| crystal | symmetry | theory | result |
|---|---|---|---|
| SrAgAs | P6₃/mmc | r²SCAN | unit cell volume (6 atoms) 149.5 Å³; volume per atom 24.92 Å³ |
| B2 CoGa | Pm3̄m | r²SCAN | unit cell volume (2 atoms) 23.00 Å³; volume per atom 11.50 Å³ |
| Zr₅Ga₂Si | I4/mcm | r²SCAN | unit cell volume (Z = 4) 639.7 Å³; volume per atom 19.99 Å³ |
| NiZn₆ | Cmcm | r²SCAN | unit cell volume 388.4 Å³; number of formula units Z 4 |
| Th2AsON | Cmmm | r²SCAN | unit cell volume 788.8 Å³; number of atoms in the cell 40 |
| Y3InO | Pm-3m | r2SCAN+rVV10 | unit cell volume (5 atoms) 107.4 Å³ |
| La₂ScBiO₆ | R3 | GGA-PBEsol | unit cell volume (hexagonal axes) 451.7 Å³; number of atoms in the cell 30 |
| BaSrHf₂O₆ | Fm3̄m | GGA-PBE | unit cell volume 578.6 Å³; number of formula units Z 4; volume per atom 14.47 Å³ |
| MgZn₃S₃Se | R3m | SOGGA | unit cell volume (hexagonal axes) 494.6 Å³; number of formula units Z 3 |
| LaLuO₃ | P3m1 | MACE-MPA-0 (machine-learned potential) | unit cell volume (Z = 1) 73.37 Å³ |
| LiBi3O6 | R3 | r2SCAN+D4 | unit cell volume (hexagonal axes, Z = 3) 446.7 Å³ |
| Ge₃SiO₈ | P2/m | rigid-ion Morse (force field) | unit cell volume 109.6 Å³; number of formula units Z 1 |
| CuAlS₂ | P2₁ | HSE | unit cell volume 460.3 Å³; number of formula units Z 6; volume per atom 19.18 Å³ |
| V12Cu3Ga4AlN4 | R3 | r²SCAN | unit cell volume (hexagonal axes) 826.6 Å³; number of formula units Z 3 |
| Li₂HgSiSe₄ | I4̄2m | HISS | unit cell volume 378.2 Å³; number of atoms in the cell 16 |
| PbZn₂PI₃ | Amm2 | r2SCAN+rVV10 | unit cell volume (Z = 2) 476.0 Å³; volume per atom 34.00 Å³ |